Calculations on Hf3Nb2O10 (R-3m, No. 166) with r²SCAN yield a formation energy per atom of -3.32 eV/atom.

With TASK, we obtain for MgZn2Te3 (Cc, No. 9) a calculated direct–fundamental bandgap difference (TASK) of 0.00 eV.

Calculations on CsVS2 (C2/c) (-2% uniaxial strain along [010]) with SevenNet-l3i5 (machine-learned potential) (remark: without LO-TO splitting) yield a highest-frequency Γ mode without LO–TO splitting of 451 cm-1.

With HISS, we obtain for the Vac_{Au}^{0} defect in BaAuCu (P-6m2, No. 187) (supercell size: 24 atoms) (remark: doubtful) a density of states within about 0.4 eV of the Fermi energy of 0.361 states/eV per atom.

Calculations on SrAg2Zn2 (P4/nmm, No. 129) with r²SCAN yield a width of the energy range where the principal components of Re ε differ in sign of 0.00 eV and a mean ε2 over 800–2500 nm (interband only, no Drude term) of 36.

Calculations on the (101) surface plane of BaIn4 (I4/mmm, No. 139) with r²SCAN yield a work function Φ of 3.00 eV.

Calculations on Au2Ga2SeS3 (C2, No. 5) with r²SCAN yield a convex hull distance ΔE_hull of 100 meV atom⁻¹, a cohesive energy per atom of 3.43 eV/atom, a calculated density of 6.56 g/cc and an E_form (SOC) of -0.428 eV/atom.

Calculations on ZrTaB4 (P6/mmm, No. 191) with r²SCAN (remark: metallic, and in good metals electrons carry most of the heat) yield a Pugh ratio (K/G) of 1.21, a v_l of 8.04 km s⁻¹, a shear sound velocity of 5.04 km s⁻¹, an average elastic wave velocity v_m of 5.55 km s⁻¹, a Debye temperature θ_D of 776 K and a minimum lattice thermal conductivity of 2.2 W m-1 K-1.

With r2SCAN+U, we obtain for CoPtSnO6 (P42nm, No. 102) an elastic tensor component C11 of 263 GPa, an elastic tensor component C12 of 201 GPa, an elastic tensor component C13 of 159 GPa, an elastic tensor component C33 of 422 GPa, an elastic tensor component C44 of 95.1 GPa and an elastic tensor component C66 of 174 GPa.

With SevenNet-0 (machine-learned potential), we obtain for Mg2HfTaN4 (P2/m) a softest optical mode frequency at q = 0 (negative if unstable) of 78.60 cm-1.

Calculations on ScRu3Ga2 (Cmmm, No. 65) with r²SCAN yield a mean atoms-in-molecules (AIM) charge on Sc of 1.52 e, a mean atoms-in-molecules (AIM) charge on Ru of -0.73 e and a mean atoms-in-molecules (AIM) charge on Ga of 0.33 e.

Calculations on ScTa4Ru5 (P4/mmm, No. 123) with r²SCAN yield a mean atoms-in-molecules (AIM) charge on Sc of 1.53 e, a mean atoms-in-molecules (AIM) charge on Ta of 1.22 e and a mean atoms-in-molecules (AIM) charge on Ru of -1.28 e.